DFT results

formula & space group & system & method & remark & surface energy per unit area [J/m²] \\
\hline
SrMg2Pd & Cmcm & (041) surface & r2SCAN+rVV10 & - & 0.80 \\
TaW$_2$Mo & Cmm2 & (010) surface, t$_{film}$ = 4.5 Å & r²SCAN & doubtful: it includes the strain energy of another functional's geometry & 3.10 \\
WC-type TaN & - & (11$\bar{2}$0) surface, t$_{film}$ = 8.8 Å & PET-OMAD-S (machine-learned potential) & - & 3.04 \\
ZrAu$_2$ & I4/mmm & (110) surface & r2SCAN+rVV10 & - & 1.49 \\
YNi$_2$Si$_2$ & I4/mmm & (001) surface, treated as non-magnetic & r²SCAN & - & 1.88 \\
RaBeSe$_2$ & P2$_1$/c & (100) surface & r2SCAN+rVV10 & - & 0.48 \\
Li$_2$Ga$_2$Se$_3$S & Cm & (010) surface, t$_{film}$ = 7.9 Å & GGA-PBEsol & - & 0.22 \\
LiAsF$_6$ & R$\bar{3}$ & (11$\bar{2}$0) surface & r2SCAN+rVV10 & - & 0.35 \\